First-principles data

Calculations on orthorhombic BiZnCa2Sb [Cmc21] with r2SCAN+rVV10 yield a principal component of the electric field gradient at the zinc site of 1.86 ×10²¹ V/m², a Zn-site field-gradient asymmetry parameter of 0.35, an absolute value of the nuclear quadrupole coupling constant of zinc of 5.48 MHz, a maximum zinc nuclear quadrupole resonance (NQR) frequency of 1.61 MHz, a principal component of the electric field gradient at the bismuth site of -34.5 ×10²¹ V/m² and a Bi-site field-gradient asymmetry parameter of 0.24.

Calculations on monoclinic Ga2MgTeS6 [C2/c] with r²SCAN yield a bulk modulus B_0 of 51 GPa.

Calculations on rhombohedral Au4MgCa2Ba [R-3m] with r²SCAN yield a principal component of the electric field gradient at the barium site of -2.98 ×10²¹ V/m², a Ba-site field-gradient asymmetry parameter of 0.00, an absolute value of the nuclear quadrupole coupling constant of barium of 17.0 MHz, a maximum barium nuclear quadrupole resonance (NQR) frequency of 8.49 MHz, a principal component of the electric field gradient at the calcium site of 3.13 ×10²¹ V/m² and a Ca-site field-gradient asymmetry parameter of 0.00.

Calculations on rhombohedral Sc2SbPO6 [R3m] with WC yield a formation energy from the elements of -2.57 eV/atom.